Calculated properties

Compound & Symmetry & System & Functional & Remark & Result \\
\hline
MgScRhO$_4$ & Imma & electrons as charge carriers & r²SCAN with spin–orbit coupling & - & maximum power factor divided by relaxation time at 300 K 14 ×10¹⁰ W/(m K² s); maximum power factor divided by relaxation time at 600 K 38 ×10¹⁰ W/(m K² s); maximum power factor divided by relaxation time at 900 K 59 ×10¹⁰ W/(m K² s) \\
Ba$_8$PdAu$_2$N & Cmmm & - & DFT (r2SCAN) & - & density of states at the Fermi energy 0.72 per eV per atom \\
Ba$_3$Pd$_3$Cu(001) slab & C2/m & 14.9-Å-thick slab & DFT (LDA) & doubtful: it includes the strain energy of another functional's geometry & surface energy 0.87 J/m^2 \\
TiPt$_2$Al & P4/mmm & - & DFT-PBEsol & - & D(E) averaged from about 0.2 eV below to about 0.2 eV above E$_F$ 0.672 states/eV per atom; mean magnitude of the group velocity on the Fermi surface 3.635 10⁵ m/s; Hill shear modulus 76.39 GPa; Young's modulus E in the Hill approximation 204.4 GPa; elastic constant C$_{11}$ 278.6 GPa; elastic constant C$_{12}$ 155.2 GPa \\